DFT results

## rhombohedral Rh$_3$S$_2$ in No. 155
the learned potential PET-MAD, at its own relaxed structure and not DFT's results
volume from machine-learning force field relaxation without DFT refinement: 15.64 Å³ per atom
formation energy E$_f$ from a purely MLIP-based relaxation: -0.317 eV/atom
energy above hull (E$_{hull}$) from relaxation with only a machine learning interatomic potential: 152 meV per atom